Calculated properties

## Sr2N (distrontium nitride) in #166
r²SCAN results
shear modulus: 11 GPa
Young's modulus: 29 GPa

## AlMn6Si in #123
r²SCAN results
shear modulus: 87 GPa
Young's modulus: 213 GPa

## Fe3GaSn2 in P6/mmm
r²SCAN results
shear modulus: 62.6 GPa
Young's modulus: 157 GPa
Poisson ratio: 0.25
density: 7.66 g/cm³
hydrostatic bulk modulus: 107 GPa
universal anisotropy index: 0.29

## LiBiSn3Te5 in R3m
r2SCAN+rVV10 results
shear modulus: 21 GPa
Young's modulus: 52 GPa

## In2Cu3NiHf2 in #156
r²SCAN results
shear modulus: 62.6 GPa
Young's modulus: 163 GPa
Poisson ratio: 0.30
density: 10.7 g/cm³
hydrostatic bulk modulus: 139 GPa
universal anisotropy index: 0.21

## MgCuAgZn in F-43m
r²SCAN results
shear modulus: 29.3 GPa
Young's modulus: 79.6 GPa
Poisson ratio: 0.36
density: 7.17 g/cm³
hydrostatic bulk modulus: 94.1 GPa
universal anisotropy index: 5.2

## Pu2C3-type gadolinium sesquicarbide
r²SCAN results
shear modulus: 71.1 GPa
Young's modulus: 177 GPa
Poisson ratio: 0.25
density: 8.02 g/cm³
hydrostatic bulk modulus: 117 GPa
universal anisotropy index: 0.10
experiment: density 8.024 g/cm³ (X-ray)

## Y5CoZn4 in P4/mmm
r²SCAN results
shear modulus: 38.7 GPa
Young's modulus: 97.5 GPa
Poisson ratio: 0.26
density: 5.76 g/cm³
hydrostatic bulk modulus: 67.0 GPa
universal anisotropy index: 0.35